Calculated properties

V3O5 (space group Cmc21) was studied in r2SCAN+U, where its D_calc equals 4.33 g/cc and its energy relative to the most stable decomposition products equals 17 meV/atom. When V3O5 (low-temperature phase, P2/c) is measured, the density is 4.72 g/cm³ (298 K, calculated from X-ray cell). trigonal Rb3LaF6 (space group P-3m1, no. 164) was studied in r2SCAN, where its D_calc equals 4.09 g/cc, its energy relative to the most stable decomposition products equals 50 meV/atom and its cohesion energy equals 4.65 eV atom⁻¹. Within r2SCAN+rVV10, NiAs-type IrSb is found to have a D_calc of 13.47 g/cc, an energy relative to the most stable decomposition products of 100 meV/atom, a cohesion energy of 5.42 eV atom⁻¹ and a DOS at E_F of 0.44 per eV per atom. orthorhombic CeMg2ZnIn3 (space group Fmm2, no. 42) was studied in PBE, where its D_calc equals 5.95 g/cc, its energy relative to the most stable decomposition products equals 107 meV/atom, its cohesion energy equals 2.37 eV atom⁻¹ and its DOS at E_F equals 1.31 per eV per atom. RbSeO2F (space group Pc) was studied in r2SCAN, where its D_calc equals 3.89 g/cc, its energy relative to the most stable decomposition products equals 6 meV/atom and its cohesion energy equals 3.62 eV atom⁻¹. tetragonal CaMgSn2 (space group P4/mmm, no. 123) was studied in PBEsol, where its D_calc equals 5.08 g/cc and its DOS at E_F equals 0.41 per eV per atom. tetragonal TlCu2Te2 (space group I4/mmm, no. 139) was studied in HSEsol, where its D_calc equals 8.20 g/cc and its energy relative to the most stable decomposition products equals -11 meV/atom. Within r2SCAN+U, monoclinic CuCrO(PO4) (space group C2/c, no. 15) is found to have a D_calc of 4.47 g/cc and an energy relative to the most stable decomposition products of 0 meV/atom. Within rev-vdW-DF2, orthorhombic IBr (space group Cmcm, no. 63) is found to have a D_calc of 4.71 g/cc and an energy relative to the most stable decomposition products of -32 meV/atom. Experiment gives IBr (Cmc21) a density of 4.4157 g/cm³ (273 K). Within r2SCAN, K2FeIO6 (space group P-3m1) is found to have a D_calc of 4.70 g/cc, an energy relative to the most stable decomposition products of 54 meV/atom and a cohesion energy of 3.67 eV atom⁻¹. CuGa2O4 (space group P-1) was studied in r2SCAN, where its D_calc equals 5.95 g/cc and its cohesion energy equals 4.52 eV atom⁻¹. When CuGa2O4 (spinel, Fd-3m) is measured, the density is 6.17 g/cm³ (X-ray density). Within r2SCAN, Mg2MnH7 (space group Cmcm) is found to have a D_calc of 2.55 g/cc, an energy relative to the most stable decomposition products of -3 meV/atom and a cohesion energy of 2.51 eV atom⁻¹. LiThIr2 (space group Fm-3m) (no spin) was studied in r2SCAN, where its D_calc equals 14.07 g/cc, its cohesion energy equals 5.91 eV atom⁻¹ and its DOS at E_F equals 0.418 per eV per atom. Rb2LiGaF6 (space group Fm-3m) was studied in PBE, where its D_calc equals 4.15 g/cc, its energy relative to the most stable decomposition products equals 15 meV/atom and its cohesion energy equals 4.08 eV atom⁻¹. Within LDA, KAgPb3 (space group I4mm) is found to have a D_calc of 8.56 g/cc and a DOS at E_F of 0.40 per eV per atom. Within PBEsol, monoclinic WSiO4 (space group C2/m, no. 12) is found to have a D_calc of 8.14 g/cc and a DOS at E_F of 0.07 per eV per atom. cubic TiPtPb (space group F-43m, no. 216) was studied in r2SCAN, where its D_calc equals 11.99 g/cc, its energy relative to the most stable decomposition products equals 49 meV/atom and its cohesion energy equals 5.00 eV atom⁻¹. hexagonal ordered CuTe0.5Se1.5 (space group P63cm, no. 185) was studied in r2SCAN+rVV10, where its D_calc equals 5.60 g/cc, its energy relative to the most stable decomposition products equals 99 meV/atom and its cohesion energy equals 3.18 eV atom⁻¹. Within r2SCAN, tetragonal Co3Se2 (space group P42/nnm, no. 134) is found to have a D_calc of 6.84 g/cc, an energy relative to the most stable decomposition products of 351 meV/atom, a cohesion energy of 3.74 eV atom⁻¹ and a DOS at E_F of 0.39 per eV per atom. Within r2SCAN, orthorhombic Ra2TiTcO6 (space group Amm2, no. 38) is found to have a D_calc of 8.47 g/cc, an energy relative to the most stable decomposition products of 18 meV/atom and a cohesion energy of 5.89 eV atom⁻¹. monoclinic Rb3BiBr6 (space group P21/c, no. 14) was studied in PBE, where its D_calc equals 3.69 g/cc, its energy relative to the most stable decomposition products equals 5 meV/atom and its cohesion energy equals 2.72 eV atom⁻¹. Experimentally, Rb3BiBr6 (phase not stated) has a density of 4.19 g/cm³ (single crystal). rhombohedral LuVCo2Sb2 (space group R3m, no. 160) was studied in LDA, where its D_calc equals 9.56 g/cc. hexagonal VTa3N4 (space group P-6m2, no. 187) was studied in PBEsol, where its D_calc equals 13.33 g/cc, its mean nearest-neighbour distance equals 2.166 Å, its unit cell dimension a equals 2.885 Å, its cell parameter along the c axis equals 11.23 Å and its average distance from the Ta site to its 6 nearest neighbors equals 2.202 Å. rhombohedral NaNiMoF6 (space group R3, no. 146) was studied in r2SCAN+U, where its D_calc equals 4.00 g/cc. orthorhombic Ni5Al3 (space group Cmmm, no. 65) was studied in r2SCAN, where its D_calc equals 6.85 g/cc, its energy relative to the most stable decomposition products equals -9 meV/atom, its cohesion energy equals 4.81 eV atom⁻¹ and its DOS at E_F equals 0.47 per eV per atom. When Ni5Al3 (Cmmm) is measured, the density is 6.7 g/cm³. Within r2SCAN, Zr2Fe (space group I4/mcm) (no spin) is found to have a D_calc of 7.10 g/cc, a cohesion energy of 5.30 eV atom⁻¹ and a DOS at E_F of 0.791 per eV per atom. A15 Nb3Ir was studied in PBEsol, where its D_calc equals 11.73 g/cc, its mean nearest-neighbour distance equals 2.630 Å, its unit cell dimension a equals 5.109 Å and its average distance from the Ir site to its 12 nearest neighbors equals 2.856 Å. Measurements on Nb3Ir (Pm-3n) find a density of 11.52 g/cm³ and a = 5.131 Å (A15, 298 K). tetragonal HfTi2Sb (space group I-4, no. 82) was studied in r2SCAN, where its D_calc equals 8.29 g/cc, its energy relative to the most stable decomposition products equals 39 meV/atom, its cohesion energy equals 5.00 eV atom⁻¹ and its DOS at E_F equals 0.67 per eV per atom. Within r2SCAN, orthorhombic LaHgO2F (space group Pnma, no. 62) is found to have a D_calc of 7.00 g/cc, an energy relative to the most stable decomposition products of 105 meV/atom and a cohesion energy of 4.74 eV atom⁻¹. Within r2SCAN, cubic LiPtIn2 (space group Fm-3m, no. 225) is found to have a D_calc of 10.24 g/cc, a cohesion energy of 3.61 eV atom⁻¹ and a DOS at E_F of 0.23 per eV per atom. potarite (PdHg) (space group P4/mmm, no. 123) was studied in r2SCAN, where its D_calc equals 14.57 g/cc, its energy relative to the most stable decomposition products equals -24 meV/atom, its cohesion energy equals 2.51 eV atom⁻¹ and its DOS at E_F equals 0.25 per eV per atom. Experiment gives it a density of 15.03 g/cm³ (potarite). Within r2SCAN, HgMoO4 (space group I-4) is found to have a D_calc of 5.23 g/cc, an energy relative to the most stable decomposition products of 146 meV/atom and a cohesion energy of 4.34 eV atom⁻¹.